Calculated properties

When the calcium gallium aluminum germanide Ca3GaAlGe2 [Imm2] is calculated with r²SCAN, the E_f is -0.66 eV atom⁻¹.
When the rubidium copper oxide RbCu3O2 [P-3m1] is calculated with r2SCAN+U, the E_f is -0.86 eV atom⁻¹.
We ran r²SCAN on the hafnium tin carbide Hf3SnC [Cmcm] and found that its atomic volume is 18.2 Å3/atom.
When the Y-Pd-Sn compound YPdSn [Pnma] is calculated with r²SCAN, the L* is 72, the color coordinate a* is 4, the CIE b* is 6 and the C* value in CIELAB color space is 7.
We ran r²SCAN on the La-Ni-Cu compound La2NiCu [Amm2] and found that its atomic volume is 24.1 Å3/atom.
We ran a learned potential, on a structure that the potential relaxed and DFT didn't on AgZnGeBO5 [I-4] and found that its V_MLIP (MLIP-relaxed geometry, not DFT-relaxed) is 15.59 Å3/atom, its MLIP formation energy (MLIP-relaxed structure, no DFT relaxation) is -1.749 eV atom⁻¹ and its MLP-predicted formation energy with respect to competing phases for a structure relaxed by the MLP only, without DFT is 129 meV atom⁻¹.
When AlWO4 [C2/m] is calculated with r2SCAN+U, the elastic stiffness constant C46 is -11.0 GPa.
We ran r²SCAN on In5Ga2Sn [P-1] and found that its maximum ρλ over the transport axes is 11.9 ×10⁻¹⁶ Ω m².
We ran r²SCAN on Gd(OH)S [P21/m] and found that its electron m* (∥ b) is 1.7 m_e, its electron effective mass at 8° from the a axis is 2.2 m_e and its electron effective mass at 8° from the normal to the ab plane is 3.4 m_e.
We ran PBEsol on Zr2Pr2O5S2 [I4/mmm] (at 5 GPa) and found that its volumetric change is -3.579 %.
When the Ti-V-Fe compound TiV2Fe [Immm] is calculated with r²SCAN, the magnitude of the V quadrupole coupling constant is 2.04 MHz, the frequency of the uppermost V NQR line is 0.435 MHz, the V_zz(Fe) is 2.40 ×10²¹ V/m² and the Fe-site field-gradient asymmetry parameter is 0.91.
We ran r2SCAN+rVV10 on GaSiAsS [P3m1] and found that its average electron effective mass is 0.48 m_e.
We ran r2SCAN+rVV10 on NH4W(N2H5)S4 [Pnma] and found that its energy above the ground-state hull is 69 meV atom⁻¹, its cohesive energy per atom is 3.68 eV atom⁻¹, its ρ is 2.85 g/cc and its heat of formation with spin-orbit effects included is -0.375 eV atom⁻¹.
When the Ca-Zn-Sn compound Ca2ZnSn [Fm-3m] is calculated with r²SCAN, the B_0 is 38 GPa.
When antisite titanium on the tin sublattice (TiSn) in titanium tin oxide TiSn2O4 [P4_2/mbc] (growth conditions most conducive to defect formation) is calculated with r2SCAN with HSE06 band edges (remark: further charges may be stable), the defect formation energy at the valence band maximum (q = +1) is 1.14 eV.
When Tl2SiS3 [P-1] is calculated with r2SCAN+rVV10 and r2SCAN, the wavenumber of the most intense infrared band is 490 1/cm, the integrated intensity of the strongest infrared absorption band is 712 km/mol, the IR intensity summed over all modes is 2261 km/mol and the highest polar LO phonon frequency is 590 1/cm.
When a neutral Si vacancy in beta-Sr2SiO4 [P21/c] (Si-rich) is calculated with r²SCAN, the change in total magnetization is 0.0 μB.
We ran r²SCAN on Sc2Co3Al [P63/mmc] and found that its maximum ρλ over the transport axes is 20.9 ×10⁻¹⁶ Ω m² and its current spin polarisation P is 20 %.
When NiAs-type AlAs [P6_3/mmc] is calculated with LDA, the E_f is -0.29 eV atom⁻¹. Experimentally, AlAs (zincblende, F-43m) has a formation enthalpy of -116.3 kJ/mol (300 K).
We ran MPB, on r2SCAN with the gap of HSE06 on GeB3 [Imma] and found that its minimum waveguide pitch (two guides, λ = 1550 nm) is 1058 nm.
We ran r²SCAN on MgZr3Ti2 [P4/mmm] and found that its C_abs/V of a small sphere in water (400–700 nm) is 15 μm²/μm³ and its C_abs/V of a small sphere in water (700–1350 nm) is 3.9 μm²/μm³.
We ran r2SCAN+rVV10 on tetragonal BiOF(001) deposited on cubic SiGe(110) and found that its work of separation (WoS) is 0.94 J/m2, its minimum distance across the interface d_min is 1.68 angstrom and its interfacial dipole energy is -1.55 eV.
We ran r²SCAN on the (0001) surface of ZrMn6Sn6 [P6/mmm] (ending in half a plane of Sn over Sn) and found that its magnetic moment within the atomic spheres of the uppermost Mn atoms is 3.87 μB.
We ran r2SCAN+rVV10 on a-Ge19Te73Se8 (remark: a learned potential made the glass; this method failed its lab check; its conductivities tend to be low) and found that its AF thermal conductivity at 600 K is 0.121 W/mK.